Crystal, Method, Result
YSb(100)/AlN(10-10), r2SCAN+rVV10, shortest interfacial contact distance 2.23 angstrom; interfacial dipole -0.01 eV
TaB2(10-11)/rhombohedral CuAlO2(01-12), r2SCAN+rVV10, shortest interfacial contact distance 1.55 angstrom; interfacial dipole 0.60 eV
"NbAs(001)/Cu(100), fit 2", r2SCAN+rVV10, shortest interfacial contact distance 2.42 angstrom
I-42d AgInTe2(001) on Fd-3m Ge(100), r2SCAN+rVV10, shortest interfacial contact distance 2.66 angstrom
Pd3Te2(021)/AuSn(10-10), r2SCAN+rVV10, shortest interfacial contact distance 2.58 angstrom; work function of Pd3Te2 minus that of AuSn 0.433 eV
bcc W(110)/BaCu2Se2(001), r2SCAN+rVV10, shortest interfacial contact distance 2.54 angstrom; interfacial dipole 0.00809 eV
"R-3 Mo3Te4(01-12) on P42/nmc ZrO2(100), fit 2", r2SCAN+rVV10, shortest interfacial contact distance 2.09 angstrom; interfacial dipole 1.32 eV
Co2FeAl(110)/Cu2S(100), r2SCAN+rVV10, shortest interfacial contact distance 2.15 angstrom; interfacial dipole -0.42 eV
In2O3(100)/CaO2(001), r2SCAN+rVV10, shortest interfacial contact distance 2.09 angstrom
YGa2(10-11)/GaAs(110), r2SCAN+rVV10, shortest interfacial contact distance 2.55 angstrom; interfacial dipole 0.02 eV
TiN(100)/OsAs2(101), r2SCAN+rVV10, shortest interfacial contact distance 1.94 angstrom; interfacial dipole -1.31 eV
I4/mmm NbPd3(112) on Pmc21 ScAlN2(010) [wurtzite (10-10)], r2SCAN+rVV10, shortest interfacial contact distance 2.02 angstrom; interfacial dipole 2.75 eV
Ti3Al(10-10)/RbNdSe2(0001), r2SCAN+rVV10, shortest interfacial contact distance 3.51 angstrom; interfacial dipole 2.06 eV
TiSb2(101)/AgInO2(01-12), r2SCAN+rVV10, shortest interfacial contact distance 1.88 angstrom; interfacial dipole -0.0728 eV
PdSb2(111)/Mg2Sn(111), r2SCAN+rVV10, shortest interfacial contact distance 2.59 angstrom
Pbam Ru5Si3(110) on R-3m La2GeI2(0001), r2SCAN+rVV10, shortest interfacial contact distance 2.71 angstrom; interfacial dipole 0.334 eV